Simulation summary

r2SCAN predicts that BeCdHgS₃ (Cm, monoclinic) has an average distance from the S site to its first coordination shell of 2.283 Å.